orthorhombic AlB4Sb3P2 (Fmm2, No. 42) was studied in r2SCAN+rVV10, where its density equals 4.118 g/cm³, its avg. NN distance rNN equals 2.045 Å, its a-axis lattice constant equals 3.383 Å, its lattice constant b equals 6.431 Å, its c-axis length equals 36.88 Å and its average Sb-site bond length (first coordination sphere) equals 2.145 Å.
Within PET-OMat-S (machine-learned potential), Fe2VCSn (P4/mmm) (remark: not the ground state) is found to have a single-crystal elastic constant C44 of 54.14 GPa, a ν_VRH of 0.264, a polycrystalline longitudinal elastic wave velocity vl of 5.225 km/s, an aggregate shear-wave velocity VS of 2.961 km/s and a Debye characteristic temperature from elastic data of 424.1 K.
tetragonal Sc5MnPd4 (P4/mmm, No. 123) was studied in SevenNet-l3i5 (machine-learned potential), where its bulk modulus K equals 107 GPa.
Within r2SCAN+rVV10, cubic Al(111) on cubic C(111), lattice match 2 is found to have a minimum distance across the interface d_min of 2.08 Å.
Within r2SCAN+rVV10, orthorhombic CsLuMgSe3 (Cmcm, No. 63) is found to have an average net Bader charge per Cs atom of 0.81 e, an average net Bader charge per Lu atom of 1.92 e, an average net Bader charge per Mg atom of 1.63 e and an average net Bader charge per Se atom of -1.46 e.
triclinic Bi7SbO12 (P1, No. 1) was studied in DFT-r2SCAN, where its average electron effective mass equals 0.58 m_e.
tetragonal Nb5W3 (P4/mmm, No. 123) was studied in r2SCAN, for the best-conducting or the mean polarisation (remark: above a zero of ε1 at 3.74 eV that is too damped to count), where its Epl of the lowest plasmon mode (best-conducting or average polarization) equals 14.17 eV.
triclinic C15H15NO5 (P-1, No. 2) was studied in r2SCAN+rVV10, where its hull distance equals 184 meV/atom, its cohesive energy equals 5.04 eV/atom and its density equals 1.55 g/cm³.